First-principles data

Al3NiNb2 (space group P63/mmc); AM05; N(E) within ~0.4 eV of E_F 0.504 states/eV per atom
ZrHf5C4N2 (space group P3m1), neutral C on the N site (C(N)) (site 1 of 2), 48 atoms/cell; HSE06; N(E) within ~0.4 eV of E_F 0.141 states/eV per atom
MoTa2 (space group P4/mmm); WC; N(E) within ~0.4 eV of E_F 0.950 states/eV per atom
Al4Ni2CoIr (space group Pmm2); r²SCAN; N(E) within ~0.4 eV of E_F 0.450 states/eV per atom
InAu2Hf2 (space group P42/mnm); HISS; N(E) within ~0.4 eV of E_F 0.389 states/eV per atom
copper germanium telluride (space group Cm), Ge-site Sn (Sn(Ge)), 1/5 substitution; optPBE-vdW; N(E) within ~0.4 eV of E_F 0.239 states/eV per atom
RhPt4 (space group I4/m); r²SCAN; N(E) within ~0.4 eV of E_F 1.546 states/eV per atom
SnIn4Ag15 (space group P4/mmm), neutral In vacancy (V(In)) (site 2 of 2), 40 atoms/cell; r2SCAN+rVV10; N(E) within ~0.4 eV of E_F 0.290 states/eV per atom
Ta3Nb3B8 (space group P-1); r²SCAN; N(E) within ~0.4 eV of E_F 0.273 states/eV per atom; energy of mixing ΔE_mix (reference states: Ta3B4 and Nb3B4, both in space group Immm) -2.551 meV per atom
GaAlCo2Ge2 (space group P21/c), (2,2) superlattice; r²SCAN; N(E) within ~0.4 eV of E_F 0.525 states/eV per atom
AuPtBaAs2 (space group P4/nmm); r²SCAN; N(E) within ~0.4 eV of E_F 0.306 states/eV per atom
AlFe2CrC (space group P4/mmm), Fe-site Os (Os(Fe)), 1/12 substitution; HSE06 (remark: doubtful: the cell isn't fully relaxed); N(E) within ~0.4 eV of E_F 0.278 states/eV per atom; spin polarization around the Fermi energy -14.01 %; total spin moment per cell 41.97 μ_B; maximum local spin moment 2.826 μ_B